Within DFT-HSE06, Eu2CrSnO6 (Fm-3m, No. 225) is found to have a max abs(m) in Eu atomic spheres of 6.48 μ_B and a max abs(m) in Cr atomic spheres of 2.38 μ_B.
Within DFT-HSE06, Na2In2RhO6 (C2/m) is found to have a max abs(m) in Rh atomic spheres of 0.64 μ_B.
Within DFT-HSE06, KCdCrF6 (P-31c, No. 163) is found to have a max abs(m) in Cr atomic spheres of 2.44 μ_B.
Fe3V2W(PO4)6 (R3, No. 146) was studied in DFT-HSE06, where its max abs(m) in Fe atomic spheres equals 4.05 μ_B, its max abs(m) in V atomic spheres equals 2.28 μ_B and its max abs(m) in W atomic spheres equals 0.41 μ_B.
CaBiFe2O6 (R3) was studied in DFT-HSE06, where its max abs(m) in Fe atomic spheres equals 3.96 μ_B, its max abs(m) in O atomic spheres equals 0.16 μ_B and its max abs(m) in Bi atomic spheres equals 0.10 μ_B.
KBiMn2Cl8 (P-1, No. 2) was studied in DFT-HSE06, where its max abs(m) in Mn atomic spheres equals 4.43 μ_B.
Within DFT-HSE06, C10H18Cu2N4O10 (P-1) is found to have a max abs(m) in Cu atomic spheres of 0.73 μ_B.
La2YB10O19 (C2, No. 5) was studied in DFT-HSE06, where its max abs(m) in Y atomic spheres equals 0.19 μ_B.
Within DFT-HSE06, Tl2U3MoO12 (C2/m, No. 12) is found to have a max abs(m) in Mo atomic spheres of 1.01 μ_B.
Within DFT-HSE06, Ba3Pt2ScO9 (P-3m1, No. 164) is found to have a max abs(m) in Pt atomic spheres of 0.17 μ_B and a max abs(m) in O atomic spheres of 0.11 μ_B.
Within DFT-HSE06, CrVO3 (C2) is found to have a max abs(m) in Cr atomic spheres of 2.44 μ_B and a max abs(m) in V atomic spheres of 1.50 μ_B.
Within DFT-HSE06, NiPa2O6 (Pnnm) is found to have a max abs(m) in Ni atomic spheres of 1.71 μ_B.
InIrO4 (P2_1/c, No. 14) was studied in DFT-HSE06, where its max abs(m) in Ir atomic spheres equals 0.80 μ_B and its max abs(m) in O atomic spheres equals 0.14 μ_B.
Within DFT-HSE06, LiTl2CoF6 (Immm) is found to have a max abs(m) in Co atomic spheres of 3.21 μ_B and a max abs(m) in F atomic spheres of 0.11 μ_B.
Within DFT-HSE06, Ag3InCl8 (C2/m) is found to have a max abs(m) in Ag atomic spheres of 0.29 μ_B and a max abs(m) in Cl atomic spheres of 0.20 μ_B.
Within DFT-HSE06, CaV4O4(PO4)4 (P-1, No. 2) is found to have a max abs(m) in V atomic spheres of 0.73 μ_B.